r²SCAN predicts that triclinic Sc$_{3}$In$_{3}$N$_{2}$O$_{2}$F$_{20}$ [#1] has a cell volume of 443.7 Å³ and a number of formula units Z of 1.
MACE-MPA-0+D3(BJ) (machine-learned potential) predicts that tetragonal ordered Sn$_{0.5}$Si$_{0.5}$C [#115] has a volume of the unit cell (4 atoms) of 51.92 Å³.
HSE gives cubic TiNbV$_{4}$ [#216] a volume of the unit cell of 350.6 Å³, a number of formula units Z of 4 and a volume per atom of 14.61 Å³.
r²SCAN predicts that rhombohedral NaLiSc$_{2}$O$_{4}$ [#166] has a unit-cell volume (hexagonal axes, 24 atoms) of 261.1 Å³.
r2SCAN+U predicts that orthorhombic CaCoGeO$_{4}$ [#62] has a volume of the conventional unit cell (28 atoms) of 361.5 Å³.
PET-OMat-S (machine-learned potential) gives Ni5RuAl6 [Cmmm] a cell volume (24 atoms) of 295.4 Å³ and a volume per atom of 12.31 Å³.
PET-OMAD-S+D3(BJ) (machine-learned potential) gives monoclinic SnPt$_{2}$S$_{6}$ [#12] (remark: doubtful: it relaxed to a cell whose proportions differ from the given one's by over 8%) a unit cell volume (Z = 2) of 331.1 Å³.
r²SCAN gives KMgSb [P4/nmm] a unit cell volume of 191.6 Å³ and a number of formula units Z of 2.